Simulation summary

HfZrO4 in Pc, La on Hf's site next to Sc on Hf's site, an ordered alloy by HSE06 (remark: the host may rearrange around La_Hf–Sc_Hf(0)) → E$_{bind}$ (energy released on pairing) for La$_\text{Hf}^{0}$ + Sc$_\text{Hf}^{0}$ → (La$_\text{Hf}$–Sc$_\text{Hf}$)$^{0}$ 1.07 eV
MgCu5 in C2/m by r²SCAN (remark: metallic, and in good metals electrons carry most of the heat) → bulk/shear modulus ratio 2.68, v$_l$ 4.95 km s⁻¹, transverse elastic wave velocity v$_t$ 2.47 km s⁻¹, mean acoustic wave velocity 2.77 km s⁻¹, Debye characteristic temperature 357 K, minimum lattice thermal conductivity κ$_{min}$ 1.0 W/m·K
LaOH in No. 216 by SevenNet-0 (machine-learned potential) → E$_{form}$ -2.25 eV per atom
Ca6Sb2AsP in P21/c, Er on Ca's site, site 4e at 0.37 0.05 0.25 by r²SCAN+rVV10 with HSE06 band edges → non-4f unpaired-electron count for net charge +1 0.00, non-4f unpaired-electron count for net charge 0 1